RhZrAs (space group Pnma) by PBEsol → unit cell volume 193.7 Å³, number of atoms in the cell 12
Ca3La4O9 (space group R32) by MACE-MPA-0 (machine-learned potential) → unit cell volume (hexagonal axes, 48 atoms) 856.9 Å³
open-framework Si (Si24) by GFN1-xTB (tight binding) → unit cell volume (24 atoms) 569.5 Å³
CuGaSTe (space group I212121) by HISS → unit-cell volume (Z = 4) 364.4 Å³
Nb2O5 (space group C2/m) by vdW-DF3-opt2 → conventional cell volume 235.8 Å³, number of atoms in the cell 14, volume per atom 16.85 Å³
Rb2SiGeH6 (space group Pm) by PBEsol → volume of the unit cell 172.4 Å³, number of formula units Z 1, volume per atom 17.24 Å³
Mn2Sb (space group P4/nmm) by MACE-MPA-0 (machine-learned potential) (remark: not the ground state) → unit cell volume 99.99 Å³, number of atoms in the cell 6, volume per atom 16.67 Å³
VZrSi (space group Pnma) by PBE → unit cell volume 196.9 Å³, number of formula units Z 4
BaCu2 (space group P-3m1) by r2SCAN → conventional cell volume 161.5 Å³, number of atoms in the cell 6
BiHBrI (space group P3m1) by r²SCAN+D3(BJ) → cell volume 413.9 Å³, number of formula units Z 4
Bi3SbSe2Te4 (space group Pm) by PBEsol+D3(BJ) → unit cell volume 296.0 Å³, number of formula units Z 1
ordered Ru5Si0.5Ge0.5 (space group C2/m) by r2SCAN → unit cell volume 327.5 Å³, number of atoms in the cell 24
K7PbPdTa7O24 (space group R3m) by r²SCANh → unit cell volume (hexagonal axes, Z = 3) 1511 Å³
GaSe (space group P-6m2) by PBE+D3(BJ) → volume of the unit cell 195.6 Å³, number of atoms in the cell 8
Ti2CaBaO6 (space group Fm-3m) by r2SCAN → cell volume 484.8 Å³, number of formula units Z 4
ZnBeS2 (space group P3m1) by SevenNet-0 (machine-learned potential) → unit-cell volume (Z = 1) 69.49 Å³, volume per atom 17.37 Å³
alpha-P4S3 (space group Pnma) by B3LYP (remark: it relaxed far from the starting structure) → cell volume V (Z = 8) 7626 Å³, volume per atom 136.2 Å³
MoVSb4 (space group Cm) by r²SCAN+SOC → volume of the conventional unit cell (12 atoms) 254.4 Å³, volume per atom 21.20 Å³
Cu2NaP (space group P4/nmm) by r2SCAN → unit cell volume (8 atoms) 145.1 Å³
RhRu (space group P2/m) by AM05 → cell volume V (Z = 3) 80.37 Å³
InCoTi2 (space group C2/m) by r2SCAN → unit-cell volume (16 atoms) 267.1 Å³
CdAgKAs4 (space group I-4m2) by r2SCAN → unit cell volume (Z = 2) 388.8 Å³
La8NiAg2 (space group C2/m) by r2SCAN → volume of the unit cell (22 atoms) 668.6 Å³
argyrodite (Ag8GeS6) by r²SCAN+rVV10 → conventional cell volume 1176 Å³, number of formula units Z 4
In5P4As (space group Imm2) by PBE → volume of the conventional unit cell 541.0 Å³, number of formula units Z 2
Ba4Te3O (space group Pm-3m) by rMS-RPBEl → cell volume 328.2 Å³, number of formula units Z 1, volume per atom 41.02 Å³
Ga8P7As (space group Cm) by MACE-MPA-0+D3(BJ) (machine-learned potential) → unit cell volume 657.3 Å³, number of formula units Z 2
GaMg3CaSr (space group R3m) by rMS-RPBEl → unit cell volume (hexagonal axes) 513.4 Å³, number of formula units Z 3
CSi4 (space group I-4m2) by PET-OMat-S (machine-learned potential) → unit-cell volume (Z = 4) 318.8 Å³
Al2Co2S5 (space group P3m1) by r²SCAN+rVV10 → unit-cell volume (Z = 1) 166.1 Å³, volume per atom 18.46 Å³
Zn2PtCa2P3 (space group P63/mmc) by r2SCAN → unit cell volume 310.9 Å³, number of atoms in the cell 16
TiPN3 (space group C2/c) by r2SCAN → conventional cell volume 393.2 Å³, number of formula units Z 8